{"compound": "Cu₃TaTe₃S", "space_group": "#160", "method": "HSE06", "calculated least direct gap [eV]": 2.48}
{"compound": "CsSnI₃", "space_group": "#62", "method": "HSE06", "calculated least direct gap [eV]": 1.07}
{"compound": "NaLiTe", "space_group": "#62", "method": "HSE06", "calculated least direct gap [eV]": 3.17, "calculated band gap with spin-orbit coupling [eV]": 2.92}
{"compound": "CaZn2P2", "space_group": "P-3m1", "method": "HSE06", "calculated least direct gap [eV]": 1.93}
{"compound": "Li2CdCl4", "space_group": "P21/m", "method": "r2SCAN+rVV10", "calculated least direct gap [eV]": 4.62}
{"compound": "KCu2TaSe4", "space_group": "Ama2", "method": "HSE06", "calculated least direct gap [eV]": 2.62, "density [g/cm³]": 5.05, "energy above competing phases [meV/atom]": 3}
{"compound": "LuBiWO₆", "space_group": "#12", "method": "HSE06", "calculated least direct gap [eV]": 3.67, "density [g/cm³]": 9.19, "energy above competing phases [meV/atom]": 42}
{"compound": "RbTmO₂", "space_group": "#166", "method": "HSE06", "remark": "4f levels left out", "calculated least direct gap [eV]": 5.36}
{"compound": "O3-KCrS₂", "method": "r2SCAN", "calculated least direct gap [eV]": 1.95}
{"compound": "Sb2Se3", "space_group": "P-3m1", "method": "HSE06", "calculated least direct gap [eV]": 0.80, "density [g/cm³]": 5.45, "experimental value": "Sb2Se3 (Pnma): smallest direct gap 1.22 eV; Sb2Se3 (orthorhombic, Pnma): density 5.81 g/cm³"}
{"compound": "Na₂BiCuCl₆", "space_group": "#146", "method": "HSE06", "calculated least direct gap [eV]": 3.76}
{"compound": "Rh₂Si₃Te₃", "space_group": "#148", "method": "HSE06", "calculated least direct gap [eV]": 1.17}
{"compound": "NaSiH3", "space_group": "R3m", "method": "PBE", "calculated least direct gap [eV]": 3.18}
{"compound": "As₂O₃", "space_group": "#43", "method": "HSE06", "calculated least direct gap [eV]": 5.07, "experimental value": "As2O3 (monoclinic, P21/c): band gap 4.0 eV"}
{"compound": "Li₇P₂Cl", "space_group": "#160", "method": "r2SCAN", "calculated least direct gap [eV]": 2.10}
{"compound": "YBr₄O(ClO₂)", "space_group": "#2", "method": "HSE06", "calculated least direct gap [eV]": 3.03}